* SrPt2 in Fd-3m, no. 227: r²SCAN volume of the unit cell (Z = 8) 478.3 Å³
* gold monoiodide in Cmcm, no. 63: HSE06+D3 volume of the unit cell (8 atoms) 250.6 Å³
* Fr2CaCl4 in I4/mmm: GGA-PBEsol volume of the unit cell (Z = 2) 496.0 Å³
* CdCu2O3 in Pmmn, no. 59: MACE-MPA-0 (machine-learned potential) volume of the unit cell (12 atoms) 152.0 Å³, volume per atom 12.66 Å³
* NaGaSeTe in P4mm, no. 99: LDA volume of the unit cell (4 atoms) 92.52 Å³
* Al2MnCu in P4/mmm, no. 123: GGA-PBEsol volume of the unit cell (Z = 1) 50.95 Å³, volume per atom 12.74 Å³
* B5P3Sb2 in R3m, no. 160: SCAN volume of the unit cell (hexagonal axes) 423.5 Å³, number of atoms in the cell 30
* In2SeTe in Cm, no. 8: PET-OMat-S+D3(BJ) (machine-learned potential) volume of the unit cell 258.5 Å³, number of atoms in the cell 8